When cubic Ag$_{2}$LiRhH$_{6}$ [Fm$\bar{3}$m] is calculated with PET-OMAD-S (machine-learned potential), the Voigt–Reuss–Hill shear modulus is 16.11 GPa, the Young's modulus (Voigt–Reuss–Hill average) is 45.34 GPa, the elastic stiffness constant C$_{11}$ is 118.9 GPa, the elastic stiffness constant C$_{12}$ is 61.94 GPa, the elastic stiffness constant C$_{44}$ is 10.80 GPa and the frequency of the highest optical mode at Γ in the computed cell is 2125 cm-1.
When SrCdF4 [I41/a] is calculated with r²SCAN, the Voigt–Reuss–Hill shear modulus is 28.63 GPa, the Young's modulus (Voigt–Reuss–Hill average) is 74.21 GPa, the elastic stiffness constant C$_{11}$ is 135.0 GPa, the elastic stiffness constant C$_{12}$ is 43.10 GPa and the elastic stiffness constant C$_{13}$ is 28.15 GPa.
We ran PET-MAD-S 1.6 (machine-learned potential) on triclinic ordered CsAsTe$_{0.5}$S$_{0.5}$Se$_{2}$ [P1] and found that its Voigt–Reuss–Hill shear modulus is 5.40 GPa, its Young's modulus (Voigt–Reuss–Hill average) is 14.27 GPa, its Poisson's ratio (Hill) is 0.321, its longitudinal wave speed c$_{L}$ in a polycrystal is 2.185 km s⁻¹, its aggregate shear-wave velocity V$_{S}$ is 1.123 km s⁻¹ and its Debye temperature (elastic) is 115.0 K.
We ran GGA-PBEsol on triclinic CuAgHPS$_{4}$ [P1] and found that its Voigt–Reuss–Hill shear modulus is 19.57 GPa, its Young's modulus (Voigt–Reuss–Hill average) is 50.20 GPa, its frequency of the highest optical mode at Γ in the computed cell is 2323 cm-1, its ΔH$_{mix}$ relative to Ag$_{2}$HPS$_{4}$ (P1) and Cu$_{2}$HPS$_{4}$ (P1) is 1.469 meV/atom, its Poisson's ratio (Hill) is 0.283 and its longitudinal wave speed c$_{L}$ in a polycrystal is 4.061 km s⁻¹.
We ran MACE-MPA-0 (machine-learned potential) on Sr3GeO [Imma] and found that its Voigt–Reuss–Hill shear modulus is 28.29 GPa, its Young's modulus (Voigt–Reuss–Hill average) is 70.85 GPa, its Poisson's ratio (Hill) is 0.252, its longitudinal wave speed c$_{L}$ in a polycrystal is 4.343 km s⁻¹, its aggregate shear-wave velocity V$_{S}$ is 2.500 km s⁻¹ and its Debye temperature (elastic) is 279.8 K.
When rhombohedral Ta$_{2}$V$_{3}$Ni [R$\bar{3}$m] is calculated with PET-OMat-S (machine-learned potential), the Voigt–Reuss–Hill shear modulus is 70.00 GPa, the Young's modulus (Voigt–Reuss–Hill average) is 186.6 GPa, the elastic stiffness constant C$_{11}$ is 263.9 GPa, the elastic stiffness constant C$_{12}$ is 131.8 GPa, the elastic stiffness constant C$_{13}$ is 147.2 GPa and the elastic stiffness constant C$_{33}$ is 304.2 GPa.
We ran r²SCAN on FeC4N6 [P42/mnm] and found that its Voigt–Reuss–Hill shear modulus is 15.47 GPa, its Young's modulus (Voigt–Reuss–Hill average) is 42.90 GPa, its elastic stiffness constant C$_{11}$ is 48.41 GPa, its elastic stiffness constant C$_{12}$ is 46.47 GPa and its elastic stiffness constant C$_{13}$ is 86.07 GPa.
When tetragonal CrMn$_{2}$Ni [P4/mmm] is calculated with PET-OMat-S (machine-learned potential), the Voigt–Reuss–Hill shear modulus is 45.17 GPa, the Young's modulus (Voigt–Reuss–Hill average) is 111.5 GPa, the elastic stiffness constant C$_{11}$ is 116.3 GPa, the elastic stiffness constant C$_{12}$ is 98.80 GPa, the elastic stiffness constant C$_{13}$ is 35.03 GPa and the elastic stiffness constant C$_{33}$ is 90.20 GPa.
We ran GGA-PBEsol on monoclinic Ba$_{4}$Zn$_{2}$Bi$_{3}$P [Cm] and found that its Voigt–Reuss–Hill shear modulus is 15.99 GPa, its Young's modulus (Voigt–Reuss–Hill average) is 41.48 GPa, its Poisson's ratio (Hill) is 0.297, its longitudinal wave speed c$_{L}$ in a polycrystal is 2.917 km s⁻¹ and its aggregate shear-wave velocity V$_{S}$ is 1.568 km s⁻¹.
When monoclinic C$_{3}$H$_{9}$Br$_{2}$IO [C2/c] is calculated with GGA-PBEsol, the Voigt–Reuss–Hill shear modulus is 2.85 GPa, the Young's modulus (Voigt–Reuss–Hill average) is 7.44 GPa, the Poisson's ratio (Hill) is 0.303, the longitudinal wave speed c$_{L}$ in a polycrystal is 2.000 km s⁻¹, the aggregate shear-wave velocity V$_{S}$ is 1.062 km s⁻¹ and the Debye temperature (elastic) is 145.7 K.
When rhombohedral In$_{6}$MoO$_{12}$ [R$\bar{3}$] is calculated with PET-OMat-S (machine-learned potential), the Voigt–Reuss–Hill shear modulus is 59.41 GPa, the Young's modulus (Voigt–Reuss–Hill average) is 157.0 GPa, the elastic stiffness constant C$_{11}$ is 213.9 GPa, the elastic stiffness constant C$_{12}$ is 105.8 GPa, the elastic stiffness constant C$_{13}$ is 108.8 GPa and the elastic stiffness constant C$_{33}$ is 245.2 GPa.
We ran GGA-PBEsol on Ca3Cu2Cd2P4 [P-3m1] (on the lattice of Ca3Cu2Zn2P4) and found that its Voigt–Reuss–Hill shear modulus is 53.90 GPa, its Young's modulus (Voigt–Reuss–Hill average) is 136.3 GPa, its elastic stiffness constant C$_{11}$ is 198.1 GPa, its elastic stiffness constant C$_{12}$ is 74.75 GPa, its elastic stiffness constant C$_{13}$ is 58.96 GPa and its elastic stiffness constant C$_{33}$ is 118.6 GPa.
When RbNa5As2 [P3m1] is calculated with MACE-MPA-0 (machine-learned potential), the Voigt–Reuss–Hill shear modulus is 9.71 GPa, the Young's modulus (Voigt–Reuss–Hill average) is 23.82 GPa, the elastic stiffness constant C$_{11}$ is 41.63 GPa, the elastic stiffness constant C$_{12}$ is 15.97 GPa, the elastic stiffness constant C$_{13}$ is 7.49 GPa and the elastic stiffness constant C$_{33}$ is 12.47 GPa.
When tetragonal Cs$_{2}$TeAt$_{6}$ [I4/mmm] is calculated with PET-MAD-S 1.6 (machine-learned potential), the Voigt–Reuss–Hill shear modulus is 3.61 GPa, the Young's modulus (Voigt–Reuss–Hill average) is 9.17 GPa, the Poisson's ratio (Hill) is 0.271, the longitudinal wave speed c$_{L}$ in a polycrystal is 1.405 km s⁻¹, the aggregate shear-wave velocity V$_{S}$ is 0.788 km s⁻¹ and the Debye temperature (elastic) is 69.72 K.
When triclinic C$_{12}$H$_{18}$Cd$_{2}$Cl$_{4}$N$_{6}$S$_{2}$ [P$\bar{1}$] is calculated with r2SCAN+D3(BJ), the Voigt–Reuss–Hill shear modulus is 5.08 GPa, the Young's modulus (Voigt–Reuss–Hill average) is 13.53 GPa and the Poisson's ratio (Hill) is 0.333.
We ran EAM (force field) on orthorhombic Co$_{6}$Cu$_{2}$FeNi [Amm2] and found that its Voigt–Reuss–Hill shear modulus is 57.35 GPa, its Young's modulus (Voigt–Reuss–Hill average) is 153.4 GPa, its Poisson's ratio (Hill) is 0.337, its longitudinal wave speed c$_{L}$ in a polycrystal is 5.173 km s⁻¹, its aggregate shear-wave velocity V$_{S}$ is 2.563 km s⁻¹ and its Debye temperature (elastic) is 381.4 K.
We ran MACE-MPA-0 (machine-learned potential) on hexagonal ordered SrAgP$_{0.5}$Sb$_{0.5}$ [P$\bar{6}$m2] and found that its Voigt–Reuss–Hill shear modulus is 26.58 GPa, its Young's modulus (Voigt–Reuss–Hill average) is 67.24 GPa, its elastic stiffness constant C$_{11}$ is 99.52 GPa, its elastic stiffness constant C$_{12}$ is 47.67 GPa, its elastic stiffness constant C$_{13}$ is 25.06 GPa and its elastic stiffness constant C$_{33}$ is 58.79 GPa.
When tetragonal ordered BaCdSi$_{0.25}$Ge$_{0.75}$ [I4mm] is calculated with SevenNet-0 (machine-learned potential), the Voigt–Reuss–Hill shear modulus is 9.73 GPa, the Young's modulus (Voigt–Reuss–Hill average) is 26.09 GPa, the elastic stiffness constant C$_{11}$ is 41.67 GPa, the elastic stiffness constant C$_{12}$ is 20.92 GPa, the elastic stiffness constant C$_{13}$ is 22.27 GPa and the elastic stiffness constant C$_{33}$ is 32.14 GPa.
We ran PET-OMat-S (machine-learned potential) on cubic CdLaAuGa [F$\bar{4}$3m] and found that its Voigt–Reuss–Hill shear modulus is 13.56 GPa, its Young's modulus (Voigt–Reuss–Hill average) is 37.87 GPa, its elastic stiffness constant C$_{11}$ is 77.79 GPa, its elastic stiffness constant C$_{12}$ is 51.95 GPa, its elastic stiffness constant C$_{44}$ is 14.01 GPa and its Poisson's ratio (Hill) is 0.396.